DFT results

| formula | space group | system | functional | result |
|---|---|---|---|---|
| GaCu₂Te₃(021) slab | Cc | - | r²SCAN+rVV10 | surface energy γ 0.6 J m⁻² |
| MgRh2PtB | P4/mmm | - | r²SCAN | CIELAB lightness L* 82; colour parameter a* -1; yellowness (b*) 0.00; C*_ab 1 |
| YBaF₅ | P4/mmm | -1.5% (001) biaxial strain | HSE06+BSE | ground-state direct-exciton binding energy 1.199 eV; refractive index at λ = 589 nm from the Bethe–Salpeter equation 1.688 |
| Zr₂As₂TeS | Imm2 | - | r²SCAN | interband ε_2 at 0.5 eV 38; interband ε_2 at 0.75 eV 22; interband ε_2 at 1 eV 17; interband ε_2 at 1.25 eV 15; interband ε_2 at 1.5 eV 26; interband ε_2 at 2 eV 14 |